Compound & Space group & Case & Method & Enthalpy of solution of Hg [eV] & E$_{sol}$(Hg) at the solubility limit [eV] & ΔV per Hg atom [Å^3] \\
\hline
YZrRu2 & P4/mmm & dilute Hg solute & r2SCAN meta-GGA & 0.06 & 1.10 & 9.5 \\